DFT results

r²SCAN+rVV10 predicts that LiV3O8 [P21/m] has a cohesive energy of 5.81 eV per atom. DFT (r2SCAN) predicts that cubic Mg(IO3)2 [No. 205] has a density of 4.04 g/cm³ and a cohesive energy of 3.31 eV/atom. DFT (r2SCAN) gives Ca3InN3 [Cmcm] an electron Frohlich coupling of 0.652, an electron polaron binding of 35 meV, a hole Frohlich coupling of 1.18, a hole polaron binding of 64 meV and a mean longitudinal polar phonon of 53 meV. DFT (r2SCAN) gives monoclinic Y6Ga6Se2S [No. 12] a theoretical band gap of 0.00 eV. DFT (r2SCAN) predicts that cubic Hf3GeO8 [No. 215] has a highest polar longitudinal frequency of 771 cm-1. DFT (r2SCAN) gives tetragonal Y5Ru4Rh [No. 123] a volume of 19.6 Å³ per atom. DFT (r2SCAN) predicts that the W 4f core level of tetragonal WSi2 (reference: tungsten, in space group 229) has a binding energy from the Fermi level of 31.37 eV, a binding energy shift of -0.03 eV, an initial state part of the shift of -0.34 eV and a screening part of the shift of 0.31 eV. hybrid DFT (HSE06) predicts that monoclinic KCr3S5 [No. 12] has a theoretical band gap of 2.08 eV. DFT (r2SCAN) predicts that hexagonal Ti5CuBi3 [No. 193] has a work of adhesion to MgO(001) by r2SCAN of 0.12 J/m², an energy of the interface with MgO(001) by r2SCAN of 1.94 J/m² and a wetting ratio with MgO(001) by r2SCAN of 0.06. r²SCAN with HSE06 band edges gives antisite Mg on the Si sublattice in trigonal Mg2SiO4 [No. 164] (remark: further charges may be stable) a transition level above valence band (-1/-2) of 3.14 eV and a transition level below conduction band (-1/-2) of 3.52 eV. DFT (r2SCAN) gives tetragonal MnNiGa2 [No. 123] an electrons per atom (filled shells, Mn 3d) of 5.8, a band centre from the Fermi level (filled shells, Mn 3d) of -2.51 eV, an electrons per atom (filled shells, Ni 3d) of 8.9, a band centre from the Fermi level (filled shells, Ni 3d) of -2.19 eV, an electrons per atom (filled shells, Ga 4s) of 1.1 and a band centre from the Fermi level (filled shells, Ga 4s) of -7.62 eV. DFT (r2SCAN) predicts that Y2Zn15Ga2 [R-3m] has an electrons per atom (filled shells, Y 4d) of 3.0, a band centre from the Fermi level (filled shells, Y 4d) of -2.45 eV, an electrons per atom (filled shells, Zn 3d) of 10, a band centre from the Fermi level (filled shells, Zn 3d) of -8.04 eV, an electrons per atom (filled shells, Ga 4s) of 1.4 and a band centre from the Fermi level (filled shells, Ga 4s) of -7.01 eV. DFT (r2SCAN) gives RbPbCl3 [R-3c] a formation energy of -1.74 eV per atom. MACE-MPA-0 (machine-learned potential) predicts that tetragonal PbGe7 [No. 115] has a lowest optical phonon at the zone centre (negative if imaginary) of 44.52 cm⁻¹. DFT (r2SCAN) gives monoclinic BaF4 [No. 11] an electronic permittivity of 3.99, an ionic permittivity of 13.4, a refractive index of 2.00, a birefringence of 1.226, a reflectance below the gap of 0.111 and an electronic polarisability of 8.37 Å³ per formula unit. DFT (r2SCAN) predicts that orthorhombic YCuS2 [No. 19] has a largest longitudinal e of 0.10 C/m², a largest longitudinal d of 1.2 pC/N, a largest shear d of 7.1 pC/N, a size of hydrostatic d of 0.0 pC/N, a largest longitudinal g of 8.3 mV m/N and a largest thickness coupling k2 of 0.0 %.